* chalcopyrite LiInTe2: an independent-particle absorption spectrum (r2SCAN+rVV10, shifted to HSE06's gap) calculated height of the onset of absorption above the band gap 0.08 eV
* Al1 La5 Ni2 (I4/mcm): r2SCAN calculated band gap 0.0 eV
* α-CsPbCl3, -3% biaxial strain parallel to (001): MACE-MPA-0 (machine-learned potential) energy relative to the unstrained cell 12.44 meV/atom, mean in-plane stress, positive in tension -1.884 GPa
* Bi3 La1 Te6 (P2_1/m), point defect Pb_Bi, crystallographic site 2e, x/a = 0.6, y/b = 0.25, z/c = 0.15: r2SCAN+rVV10 with HSE06 band edges transition level above valence band (0/-1) 0.01 eV, transition level below conduction band (0/-1) 1.12 eV
* Bi1 Ga4 Pd15 (P4/mmm): r2SCAN mean interband ε2 from 800 to 2500 nm 37
* Ga1 Mo1 Ru2 (P4/mmm): r2SCAN unscreened plasma energy of free electrons 5.76 eV, least unscreened plasma energy over polarisations 2.59 eV, lowest plasmon 18.38 eV, sunlight absorbed by an opaque piece 40 %, daylight through a 10 nm film 14 %, width of hyperbolic range 0.23 eV
* ScAlN2(100) [Pmc2_1] [wurtzite (11-20)]/InGaO3(0001) [P6_3/mmc] junction: r2SCAN+rVV10 with HSE06 band edges valence offset (film less substrate) 1.52 eV, conduction offset (film less substrate) 2.43 eV
* Al1 Pd2 Sr2 (Fdd2), +2% biaxial strain parallel to (001): PBEsol density of states within about 0.2 eV of the Fermi level 0.537 states/eV per atom, energy relative to the unstrained cell 5.389 meV/atom, mean in-plane stress, positive in tension 1.915 GPa